Simulation summary

- C18H18AuN6NaO2S6 in P-1: r²SCAN+rVV10 m*e (∥ layers) 7.1 m_0, n-type DOS effective mass 11 m_0, Nc at 300 K 8.8e+20 cm⁻³, gap to the next-higher conduction band 0.04 eV, hole effective mass mh* 1.6 m_0, effective mass of holes within the layers 1.1 m_0
- C10H18Cu3N4O16P4 in P-1: r²SCAN+rVV10 m*e (∥ layers) 8.3 m_0, n-type DOS effective mass 9.8 m_0, Nc at 300 K 7.6e+20 cm⁻³, energy offset of the next same-spin conduction band 0.00 eV, spin splitting between the conduction band edges 0.27 eV, hole effective mass mh* 10 m_0
- Cu2C4N2H3SCl in P-1: r²SCAN+rVV10 m*e (∥ layers) 4.5 m_0, n-type DOS effective mass 3.7 m_0, Nc at 300 K 1.8e+20 cm⁻³, gap to the next-higher conduction band 0.11 eV, hole effective mass mh* 5.7 m_0, effective mass of holes within the layers 4.2 m_0
- ordered TiI1.5Cl0.5 in Pmn2_1: r²SCAN+U+rVV10 m*e (∥ layers) 5.1 m_0, n-type DOS effective mass 5.5 m_0, Nc at 300 K 3.2e+20 cm⁻³, energy offset of the next same-spin conduction band 0.00 eV, hole effective mass mh* 9.6 m_0, effective mass of holes within the layers 6.7 m_0
- W4PCl11 in P1: r²SCAN+U+rVV10 m*e (∥ layers) 1.6 m_0, n-type DOS effective mass 3.4 m_0, Nc at 300 K 1.6e+20 cm⁻³, energy offset of the next same-spin conduction band 0.03 eV, hole effective mass mh* 8.4 m_0, effective mass of holes within the layers 5.8 m_0
- C16H14Ag4I5N in Pc: r²SCAN+rVV10 m*e (∥ layers) 5.7 m_0, n-type DOS effective mass 6.0 m_0, Nc at 300 K 3.7e+20 cm⁻³, gap to the next-higher conduction band 0.00 eV, hole effective mass mh* 2.5 m_0, effective mass of holes within the layers 1.7 m_0
- ZnSb2O3Cl2 in Pnma: r²SCAN+rVV10 m*e (∥ layers) 1.1 m_0, n-type DOS effective mass 2.0 m_0, Nc at 300 K 7e+19 cm⁻³, gap to the next-higher conduction band 0.00 eV, hole effective mass mh* 3.9 m_0, effective mass of holes within the layers 8.6 m_0